Computed values

monoclinic Y₆Bi₃TeSe₂ (space group C2/m) by PET-OMat-S (machine-learned potential) → cell volume V 690.0 Å³, number of formula units Z 2